r2SCAN, on the structure from r2SCANh, of the electrons alone, at long wavelengths run on hexagonal lithium niobite [P6_3/mmc] finished: n (r²SCAN) = 2.867, r2SCAN birefringence = 1.337